DFT results

compound  space group  method  S_298.15 [J/(mol K)]  experiment
MgSO4  I4_1/amd  DFT (PBEsol)  94.86  MgSO4 (orthorhombic): standard entropy 91.6 J/(mol K) (298 K)